We ran r²SCAN on CuCdSnO$_4$ (copper cadmium tin oxide) in Imma and found that its volume of the unit cell (28 atoms) is 357.8 Å³ and its volume per atom is 12.78 Å³.